First-principles data

r²SCAN run on intermetallic Sr2CaAu4Sn3 (P-4m2, #115) finished: unscreened plasma energy of free electrons = 3.97 eV, least unscreened plasma energy over polarisations = 3.90 eV, lowest plasmon = 11.63 eV, sunlight absorbed by an opaque piece = 43 %, daylight through a 10 nm film = 26 %, width of hyperbolic range = 0.00 eV
GGA-PBEsol run on intermetallic Ta5Rh (Cmmm, #65) finished: density of states within about 0.4 eV of the Fermi level = 0.782 states/eV per atom
r2SCAN+rVV10 run on C12H9ClFNO3 (P-1, #2) finished: electrons per atom (filled shells, N 2p) = 3.3, band centre from the valence band top (filled shells, N 2p) = -6.43 eV, electrons per atom (filled shells, Cl 3p) = 5.0, band centre from the valence band top (filled shells, Cl 3p) = -3.25 eV, electrons per atom (filled shells, F 2p) = 5.3, band centre from the valence band top (filled shells, F 2p) = -6.09 eV
DFT-LDA run on intermetallic CoPtAl2 (P2_1, #4) finished: net moment = 0.0 μB/atom
r2SCAN+rVV10 run on silver tin selenide AgSn2Se4 (Fd-3m, #227) finished: states at the Fermi level per eV per atom of its element (Ag 4d) = 0.070, states at the Fermi level per eV per atom of its element (Sn 5s) = 0.48, states at the Fermi level per eV per atom of its element (Sn 5p) = 0.034, states at the Fermi level per eV per atom of its element (Se 4p) = 0.45
r²SCAN run on intermetallic LaMgCu2 (R-3m, #166) finished: absorption of a small sphere in water (400 to 700 nm) = 25 μm²/μm³, absorption of a small sphere in water (700 to 1350 nm) = 5.4 μm²/μm³
r²SCAN run on europium vanadium oxide Eu2V2O7 (C2/m, #12) finished: field gradient Vzz (V) = 2.68 ×10²¹ V/m², field gradient's asymmetry (V) = 0.18, quadrupole coupling size (V) = 3.37 MHz, highest NQR line (V) = 0.719 MHz
r²SCAN run on Cs2NaYbCl6 (Fm-3m), -2.4% biaxial strain in the (001) plane (remark: 4f levels left out) finished: energy relative to the unstrained cell = 6.862 meV/atom, mean in-plane stress, positive in tension = -1.484 GPa
PBEsol+DMFT at 600 K with a fixed double counting run on ruthenium silicide Ru2Si (Pnma, #62) finished: magnetic ions' share of the states at the poorer edge of the gap by DMFT, taken as 0 if there is no gap or a wide band sets it = 0.00 %
HISS run on Mg2SiTe4 (I-42m, #121), neutral vacant Si site, 56-atom cell finished: calculated widest gap near the Fermi level = 1.764 eV, calculated gap between filled and empty levels = 1.764 eV
r²SCAN run on Sr3Au/amorphous zirconia interface (remark: a learned potential made the glass) finished: work function of the parted electrode = 2.60 eV
r2SCAN+rVV10 shifted to the HSE06 gap run on potassium sodium neptunium bromide KNaNp2Br8 (P-1, #2) finished: onset of direct absorption at 1 per μm = 3.29 eV, calculated onset above band gap = 0.11 eV, onset of direct absorption at 10 per μm = 3.67 eV, direct absorption at 589 nm = 0.00 per μm, efficiency of an ideal solar cell 0.5 μm thick by direct absorption = 2.2 %
r²SCAN run on intermetallic Zr3Co8Zn (R3m, #160) finished: energy of formation = -0.2 eV/atom
r2SCAN+rVV10 run on indium aluminum antimonide In3AlSb4 (I-42m, #121) finished: energy of formation = -0.2 eV/atom
HSE06+BSE run on LiO (P42/mnm), at 10 GPa finished: binding energy of the lowest direct exciton = 3.755 eV
PET-OMat-S (machine-learned potential) run on intermetallic CePt4In (F-43m, #216), -2% biaxial strain in the (001) plane finished: energy relative to the unstrained cell = 9.897 meV/atom, mean in-plane stress, positive in tension = -4.382 GPa
r2SCAN+rVV10 run on Bi2OS2 (P4/nmm, #129) finished: lattice thermal conductivity along a at 300 K by the Boltzmann equation in r2SCAN = 3.89 W/(m K), lattice thermal conductivity along b at 300 K by the Boltzmann equation in r2SCAN = 3.89 W/(m K), lattice thermal conductivity along c at 300 K by the Boltzmann equation in r2SCAN = 0.94 W/(m K), free path beyond which half of the heat is carried at 300 K by the Boltzmann equation in r2SCAN = 9.6 nm, mean lattice thermal conductivity with one isotope of each element at 300 K by the Boltzmann equation in r2SCAN = 2.91 W/(m K), share of the heat-carrying phonons' scattering that is by four-phonon collisions at 300 K by the Boltzmann equation in r2SCAN = 9.6 %
r2SCAN + spin-orbit coupling run on LaAgOTe (P4/nmm) finished: undoped Seebeck coefficient (900 K) = 302 μV/K
r²SCAN run on intermetallic Ca2CoIr3 (R-3m, #166) finished: calculated band gap with spin-orbit coupling = 0.00 eV
r2SCAN+rVV10 run on Hf0.53Ta0.47O2.23 glass (remark: a learned potential made the glass) finished: density = 8.671 g/cm³, Young's modulus = 123.554 GPa, mean coordination of the cations = 6.150, mean bond length = 2.054 Å, formation energy = -3.380 eV/atom
r2SCAN + spin-orbit coupling run on barium calcium tin sulfide Ba2CaSnS4 (P2/m, #10) finished: undoped Seebeck coefficient (best conducting, 900 K) = -301 μV/K, undoped Seebeck coefficient (second, 900 K) = -513 μV/K, undoped Seebeck coefficient (third, 900 K) = -427 μV/K
r2SCAN+rVV10 with HSE06 band edges run on ML WSSe (S side down) contacted by ruthenium dioxide (110) (remark: this method failed a lab check: a barrier's change between two contacts, against spectra) finished: electron barrier = 1.38 eV, hole barrier = 0.546 eV
optPBE-vdW run on Cd4Cu3 (I4/mmm) finished: volume = 18 Å³/atom
r2SCAN+rVV10 run on strontium copper telluride SrCu2Te2 (P-3m1, #164) finished: field gradient Vzz (Sr) = -0.65 ×10²¹ V/m², field gradient's asymmetry (Sr) = 0.00, quadrupole coupling size (Sr) = 4.82 MHz, highest NQR line (Sr) = 0.804 MHz, field gradient Vzz (Cu) = 1.23 ×10²¹ V/m², field gradient's asymmetry (Cu) = 0.00
r²SCAN run on Mg2TeS (I-42d, #122) finished: Frohlich coupling (hole) = 2.5, Frohlich coupling (electron) = 0.67
GGA-PBEsol run on calcium iridium arsenide Ca2Ir3As4 (P4mm, #99), -1.5% uniaxial strain along [001] finished: density of states within about 0.2 eV of the Fermi level = 0.406 states/eV per atom, energy relative to the unstrained cell = 1.446 meV/atom, uniaxial stress, positive in tension = -1.670 GPa
r2SCAN+rVV10 run on mercury rhenium bromide Hg2ReBr8 (C2/m, #12) finished: energy above hull = 16 meV/atom, cohesive energy = 2.40 eV/atom, density = 6.07 g/cm³, formation energy with spin-orbit coupling = -0.447 eV/atom
r2SCAN+rVV10 run on thallium lead uranium telluride Tl3Pb2UTe6 (C2/m, #12) finished: energy above hull = 0.0 meV/atom, cohesive energy = 3.43 eV/atom, density = 7.98 g/cm³, formation energy with spin-orbit coupling = -0.520 eV/atom
r²SCAN run on Mo16Ru19Ir18Zn27 (Amm2) finished: density = 12.78 g/cm³, energy above competing phases = 41 meV/atom
r²SCAN run on intermetallic Ca4MgAu (C2/c, #15) finished: colour CIELAB (L*) = 89, colour CIELAB (a*) = -1, colour CIELAB (b*) = 6, colour CIELAB (C*) = 6
r²SCAN run on RbCaAgSnO4 (P21/m) finished: energy of formation = -1.9 eV/atom
r²SCAN run on IrPS (Pca2_1, #29) finished: energy of formation = -0.9 eV/atom